Calculated properties

## ordered Bi2S1.5Se1.5 (space group Pm, no. 6), sheet, 2-layer slab
rVV10 results
cleavage energy E_cl: 0.6 J/m2

## HfSSe (space group P3m1, no. 156), sheet, 2-layer slab
PBE+D3(BJ) results
cleavage energy E_cl: 0.4 J/m2

## BiSbTe3 (space group R3m, no. 160), sheet, 1 monolayer
PET-OMAD-S+D3(BJ) (machine-learned potential) results
cleavage energy E_cl: 0.8 J/m2

## ordered HfSe1.5Te0.5 (space group Cm, no. 8), sheet, 2-layer slab
PBE+D3(BJ) results
cleavage energy E_cl: 0.5 J/m2

## HfNBr (space group Pmmn), sheet, 2 layers
PET-OMAD-S+D3(BJ) (machine-learned potential) results
cleavage energy E_cl: 0.4 J/m2

## beta-gallium monosulfide (space group P6_3/mmc, no. 194), sheet, 1 monolayer
r2SCAN+D3(BJ) results
cleavage energy E_cl: 0.3 J/m2

## CuSnO2 (space group P4mm, no. 99), sheet, 2-layer slab
PBE+D3(BJ) results
remark: doubtful
cleavage energy E_cl: 0.4 J/m2

## 2H-WTe2 (space group P63/mmc), sheet, 3 layers
rev-vdW-DF2 results
cleavage energy E_cl: 0.4 J/m2

## Ca2CuO2Br2 (space group I4/mmm), sheet, 1 layer
PBE+D3(BJ) results
cleavage energy E_cl: 0.3 J/m2

## Hf2ZrSe5Te (space group Cm, no. 8), sheet, 2-layer slab
PBE+D3(BJ) results
cleavage energy E_cl: 0.5 J/m2

## ZrTaS2Se2 (space group Pm, no. 6), sheet, 3-layer slab
r2SCAN+D3(BJ) results
cleavage energy E_cl: 0.4 J/m2

## BiSbSTe2 (space group C2/m, no. 12), sheet, 2-layer slab
PBE+D3(BJ) results
cleavage energy E_cl: 0.4 J/m2

## Fe2AsCl (space group P4mm, no. 99), sheet, 3-layer slab
rev-vdW-DF2 results
cleavage energy E_cl: 0.4 J/m2

## ordered WS0.5Se1.5 (space group C2/m, no. 12), sheet, 1 monolayer
r2SCAN+D3(BJ) results
cleavage energy E_cl: 0.5 J/m2

## ordered GaTe0.5Se0.5 (space group R3m, no. 160), sheet, 3-layer slab
r2SCAN+D3(BJ) results
cleavage energy E_cl: 0.3 J/m2

## HfZr2Se6 (space group P-31m, no. 162), sheet, 1 monolayer
PET-OMat-S+D3(BJ) (machine-learned potential) results
cleavage energy E_cl: 0.4 J/m2

## CdI2-type magnesium diiodide (space group P-3m1, no. 164), sheet, 2-layer slab
MACE-MPA-0+D3(BJ) (machine-learned potential) results
cleavage energy E_cl: 0.2 J/m2

## PdTa2S4Se2 (space group Cm, no. 8), sheet, 1 monolayer
PBE+D3(BJ) results
cleavage energy E_cl: 0.5 J/m2

## α-germanium(II) selenide (space group Pnma, no. 62), sheet, 2-layer slab
rev-vdW-DF2 results
cleavage energy E_cl: 0.5 J/m2

## CdSiSeTe2 (space group R3m, no. 160), sheet, 1 monolayer
DFT-LDA results
cleavage energy E_cl: 0.2 J/m2

## 3R-tungsten(IV) sulfide, sheet, 4-layer slab
SevenNet-0+D3(BJ) (machine-learned potential) results
cleavage energy E_cl: 0.5 J/m2

## Sb2SeTe2 (space group R3m, no. 160), sheet, 2-layer slab
PBE+D3(BJ) results
cleavage energy E_cl: 0.5 J/m2

## GeCrTe3 (space group R-3, no. 148), sheet, 1 monolayer
rev-vdW-DF2 results
cleavage energy E_cl: 0.3 J/m2

## CuZnAsBr (space group R3m, no. 160), sheet, 2-layer slab
PBE+D3(BJ) results
cleavage energy E_cl: 0.3 J/m2

## α-stannous selenide, sheet, 1 monolayer
rev-vdW-DF2 results
cleavage energy E_cl: 0.5 J/m2

## ordered Zr0.5Ti0.5Se2 (space group P2/m, no. 10), sheet, 1 monolayer
DFT-LDA results
cleavage energy E_cl: 0.3 J/m2

## Hf3S5Se (space group R3, no. 146), sheet, 1 monolayer
PBE+D3(BJ) results
cleavage energy E_cl: 0.4 J/m2

## ordered MoSe1.5Te0.5 (space group Cm, no. 8), sheet, 1 monolayer
PET-OMat-S+D3(BJ) (machine-learned potential) results
cleavage energy E_cl: 0.6 J/m2

## BiSb3Se4Te2 (space group Pm), sheet, 1 layer
PBE+D3(BJ) results
cleavage energy E_cl: 0.4 J/m2

## BiSb5Te9 (space group Cm, no. 8), sheet, 1 monolayer
r2SCAN+D3(BJ) results
cleavage energy E_cl: 0.3 J/m2

## ordered W0.5Mo0.5S0.5Te1.5 (space group C2/m, no. 12), sheet, 2-layer slab
rVV10 results
cleavage energy E_cl: 0.5 J/m2

## diantimony tritelluride (space group R-3m, no. 166), sheet, 3-layer slab
PBE+D3(BJ) results
cleavage energy E_cl: 0.5 J/m2